Computed values

formula	space group	system	method	remark	result
a-SiO2-La2O3-TiO2 (molar ratio 76.6:14.3:9.1)	-	-	r2SCAN meta-GGA	a learned potential made the glass	ΔE_f -3.146 eV per atom
tetragonal Nb2NiRuSn2	I-42d, tetragonal	-	r2SCAN meta-GGA	-	elastic modulus c11 269 GPa; elastic modulus c12 111 GPa; elastic modulus c13 110 GPa; elastic modulus c33 267 GPa; elastic modulus c44 70.5 GPa; elastic modulus c66 70.1 GPa
monoclinic CdZn2S3	Cc, monoclinic	-	r2SCAN meta-GGA	-	powder SHG coefficient 10.1 pm/V; largest nonlinear optical coefficient d with fundamental and second harmonic polarised in the same direction 13.9 pm/V; Miller's delta 0.111 pm/V
orthorhombic MgZnAl2GeTe3	Pmm2, orthorhombic	-	a search for surface states (r²SCAN)	-	computed energy depth to which empty surface states extend into the bandgap 0.37 eV; computed extension of filled surface states into the gap from the valence band edge 0.53 eV; computed combined extension of occupied and unoccupied surface states into the gap 0.90 eV
a-ZrO2-SiO2-HfO2 (31 mol% SiO2 and 6 mol% HfO2, balance ZrO2)	-	-	r²SCAN+rVV10	a learned potential made the glass	c_v (harmonic, 100 K) 0.187 J/g·K; c_v (harmonic, 150 K) 0.292 J/g·K; c_v (harmonic, 200 K) 0.374 J/g·K; c_v (harmonic, 250 K) 0.437 J/g·K; c_v (harmonic, 300 K) 0.485 J/g·K; c_v (harmonic, 400 K) 0.550 J/g·K
Ga3NPSb	Cm	(010) surface, 7.5 Å film	GAM	-	E_vac − E_VBM 5.00 eV
monoclinic CsCdI3	C2/m, monoclinic	-	r²SCAN+rVV10	-	ΔE_f -1.14 eV per atom
orthorhombic Er2HfS5	Pnma, orthorhombic	Er self-interstitial (Er_i)	HSE06 hybrid DFT	4f levels left out	triple donor level (3+/2+) above E_v 1.31 eV; triple donor level (3+/2+) below E_c 0.77 eV
monoclinic TaP2O7	P21, monoclinic	-	r2SCAN meta-GGA	-	cohesive energy including spin-orbit coupling 5.91 eV per atom
tetragonal BaHgBiH	P4/nmm, tetragonal	-	DFT (PBEsol)	-	density 9.207 g/cm^3; average nearest-neighbor distance 2.873 angstrom; a 4.835 angstrom; unit cell dimension c 8.455 angstrom; average nearest-neighbor distance at the 4-coordinate Bi site 3.014 angstrom
orthorhombic Ta3Mo5	Fmmm, orthorhombic	-	r²SCAN+SOC	-	volume 16.4 Å^3/atom
orthorhombic Cd(NO3)(OH)·H2O	Pbca, orthorhombic	-	r²SCAN+rVV10	-	effective hole mass parallel to a 2.3 mₑ; hole eff. mass (b direction) 18 mₑ; hole effective mass along the c axis 18 mₑ
half-Heusler ZrRuSb	-	Sb-site Pb (PbSb), 1 out of 8	r2SCAN meta-GGA	-	electronic density of states near the Fermi level (within about 0.4 eV) 1.060 states/eV per atom
monoclinic Ba2P7Cl	P21/m, monoclinic	-	r²SCAN+rVV10	-	V_zz(Cl) 1.63 ×10²¹ V/m²; EFG asymmetry (Cl) 0.47; modulus of the chlorine nuclear quadrupole coupling e²Qq/h 3.23 MHz; highest pure quadrupole resonance frequency of chlorine 1.67 MHz
orthorhombic LuSBr	Pmmn, orthorhombic	300 K	r²SCAN+rVV10	-	wavenumber below which modes carry 50% of the heat in a polycrystal with 100 nm grains 57 cm⁻¹; wavenumber below which modes carry 90% of the heat in a polycrystal with 100 nm grains 176 cm⁻¹
rhombohedral Y3PdO6	R-3, rhombohedral	-	r2SCAN meta-GGA	-	maximum spin moment within an atomic sphere 1.30 μ_B